DFT results

According to r²SCAN+SOC, barium tellurate (P21/c, No. 14) has a valence spin splitting of 0.00 meV, a valence spin splitting coefficient α of 0.00 eV Å, a conduction spin splitting of 0.00 meV and a conduction spin splitting coefficient α of 0.00 eV Å.
At the r²SCAN+SOC level, LiSrGaP2 (C2/m) shows a valence spin splitting of 0.00 meV, a valence spin splitting coefficient α of 0.00 eV Å, a conduction spin splitting of 0.00 meV and a conduction spin splitting coefficient α of 0.00 eV Å.
At the r²SCAN+SOC level, Pb4HgBr8 (C2/m, No. 12) shows a valence spin splitting of 0.00 meV, a valence spin splitting coefficient α of 0.00 eV Å, a conduction spin splitting of 0.00 meV and a conduction spin splitting coefficient α of 0.00 eV Å.
At the r²SCAN+SOC level, Ca10Si3O12(SO4)3F2 (P-6) shows a valence spin splitting of 0.00 meV and a conduction spin splitting of 0.00 meV.